First-principles data

We ran HSE06 on rhombohedral SrNiCuAl (R3m) and found that its near-Fermi-level density of states (DOS, window half-width ≈ 0.2 eV) is 0.478 states/eV per atom and its mean carrier speed at the Fermi energy is 6.764 10⁵ m/s.

We ran optB88-vdW on MgTa2Pt4Zn (R-3m) and found that its near-Fermi-level density of states (DOS, window half-width ≈ 0.2 eV) is 0.661 states/eV per atom.

We ran r2SCAN on cubic IrPt3 (Pm-3m) (on the lattice of IrRh3) and found that its near-Fermi-level density of states (DOS, window half-width ≈ 0.2 eV) is 1.258 states/eV per atom, its orientationally averaged unscreened plasma frequency is 9.016 eV and its ρ_0λ averaged over transport directions is 3.888 10⁻¹⁶ Ω m².

When the (100) surface of La3GeS2 (Immm) (8.5 Å film) is calculated with PBEsol, the near-Fermi-level density of states (DOS, window half-width ≈ 0.2 eV) is 0.557 states/eV per atom.